Calculations on hexagonal Ti<sub>4</sub>InC<sub>2</sub>Bi (No. 187) with r2SCAN yield a DOS(E<sub>F</sub>) of 0.39 per eV per atom. With r2SCAN, we obtain for Y4RuCu2In (R-3m) a DOS(E<sub>F</sub>) of 0.49 per eV per atom. With r2SCAN, we obtain for cubic ScHfCuGa (No. 216) a DOS(E<sub>F</sub>) of 0.51 per eV per atom. Calculations on CoPtSe4 (C2/m) with r²SCAN+rVV10 yield a DOS(E<sub>F</sub>) of 0.24 per eV per atom. With r2SCAN, we obtain for rhombohedral PdPtAgAu (No. 160) a DOS(E<sub>F</sub>) of 0.63 per eV per atom. With r2SCAN, we obtain for V2Mn3Ga (Cmmm) a DOS(E<sub>F</sub>) of 0.40 per eV per atom. Calculations on hexagonal FeIrGa (No. 189) with r2SCAN yield a DOS(E<sub>F</sub>) of 0.36 per eV per atom. Calculations on SrRu2Ga5 (Immm) with r2SCAN yield a DOS(E<sub>F</sub>) of 0.49 per eV per atom. Calculations on hexagonal ScNbSnC (No. 186) with r2SCAN yield a DOS(E<sub>F</sub>) of 0.41 per eV per atom. With r²SCAN+rVV10, we obtain for NbNiTeSe (Pmna) a DOS(E<sub>F</sub>) of 0.42 per eV per atom. With r²SCAN+rVV10, we obtain for tetragonal Hg<sub>2</sub>SeS (No. 122) a DOS(E<sub>F</sub>) of 0.005 per eV per atom. With r2SCAN, we obtain for Dy3Fe2Si3 (Cmcm) a DOS(E<sub>F</sub>) of 0.60 per eV per atom. With r2SCAN, we obtain for Ca2MgZn3 (R-3m) a DOS(E<sub>F</sub>) of 0.57 per eV per atom. With r2SCAN, we obtain for monoclinic AgSb (No. 12) a DOS(E<sub>F</sub>) of 0.28 per eV per atom. With r2SCAN, we obtain for Zr6NbIn5 (Cmmm) a DOS(E<sub>F</sub>) of 0.64 per eV per atom. Calculations on triclinic Pd<sub>2</sub>PtAu<sub>3</sub> (No. 2) with r2SCAN yield a DOS(E<sub>F</sub>) of 0.58 per eV per atom. With r2SCAN, we obtain for HfFe8Al3 (P3m1) a DOS(E<sub>F</sub>) of 0.49 per eV per atom. With r2SCAN, we obtain for cubic TbHg (No. 221) a DOS(E<sub>F</sub>) of 0.81 per eV per atom. With r2SCAN, we obtain for tetragonal Ni<sub>4</sub>Zn<sub>3</sub>Sn (No. 139) a DOS(E<sub>F</sub>) of 0.58 per eV per atom. With r2SCAN, we obtain for tetragonal Pd<sub>2</sub>NiAl (No. 139) a DOS(E<sub>F</sub>) of 0.69 per eV per atom. Calculations on Cu5AuZnGa2 (Cmc21) with r2SCAN yield a DOS(E<sub>F</sub>) of 0.27 per eV per atom. Calculations on Ba2PdCu (R3m) with r²SCAN+rVV10 yield a DOS(E<sub>F</sub>) of 0.96 per eV per atom. Calculations on Y3Mg7Pt4 (C2/m) with r2SCAN yield a DOS(E<sub>F</sub>) of 0.54 per eV per atom. Calculations on Y5Pt2Ge5 (C2/m) with r2SCAN yield a DOS(E<sub>F</sub>) of 0.32 per eV per atom.